Computed values

tetragonal Ga3Co4Ru (space group P4/mmm) was studied in LDA (remark: doubtful: it includes the strain energy of another functional's geometry), where its heat of formation equals -0.20 eV atom⁻¹.

cubic Pt2Pu (space group Fd-3m) was studied in r²SCAN, where its heat of formation equals -1.03 eV atom⁻¹. Measurements on Pt2Pu (Fd-3m) find a formation enthalpy of -190 kJ/mol (298 K, Knudsen effusion mass spectrometry).

monoclinic KHI2 (space group C2/c) was studied in PBEsol, where its heat of formation equals -0.87 eV atom⁻¹.

Within rSCAN, trigonal Cu2BaS2 (space group P-3m1) (remark: doubtful: it includes the strain energy of another functional's geometry) is found to have a heat of formation of -1.02 eV atom⁻¹.